First-principles data

formula & symmetry & system & experiment & functional & result \\
\hline
Rb2ThMo3O12 & C2/c & - & - & HSE06 & calculated least direct gap 5.04 eV; calculated band gap with spin-orbit coupling 5.04 eV; calculated least direct gap with spin-orbit coupling 5.04 eV \\
tetragonal BaTiO3 & - & on the r2SCAN structure & smallest direct gap 3.05 eV (tetragonal, single crystal, 298 K, from k^2 extrapolation, optical absorption edge) & LC-ωPBE & calculated least direct gap 8.95 eV \\
Cs2CeBr4Cl2 & C2/m & - & - & HSE06 & calculated least direct gap 2.64 eV; calculated band gap with spin-orbit coupling 2.51 eV \\
Ca4Ga6O12(O2) & Cmc21, no. 36 & - & - & HSE06 & calculated least direct gap 4.46 eV; calculated band gap with spin-orbit coupling 4.44 eV; density 3.55 g/cm³; energy above competing phases 26 meV/atom \\